First-principles data

- Li3TaO4 in P2/c, holes: r²SCAN + SOC Seebeck coefficient at 900 K (doping 1e+18 per cm³) 870 μV/K, Seebeck coefficient at 900 K (doping 1e+19 per cm³) 672 μV/K, Seebeck coefficient at 900 K (doping 1e+20 per cm³) 474 μV/K, Seebeck coefficient at 900 K (doping 1e+21 per cm³) 279 μV/K
- orthorhombic Ag2GeTe2Se in Cmc2_1, mobile holes (h⁺): HSE06 + SOC Seebeck coefficient at 900 K (doping 1e+18 per cm³) -141 μV/K, Seebeck coefficient at 900 K (doping 1e+19 per cm³) 337 μV/K, Seebeck coefficient at 900 K (doping 1e+20 per cm³) 298 μV/K, Seebeck coefficient at 900 K (doping 1e+21 per cm³) 111 μV/K
- monoclinic Li3SbO4 in P2/c, conduction electrons: r²SCAN + SOC Seebeck coefficient at 900 K (doping 1e+18 per cm³) -571 μV/K, Seebeck coefficient at 900 K (doping 1e+19 per cm³) -374 μV/K, Seebeck coefficient at 900 K (doping 1e+20 per cm³) -187 μV/K, Seebeck coefficient at 900 K (doping 1e+21 per cm³) -58 μV/K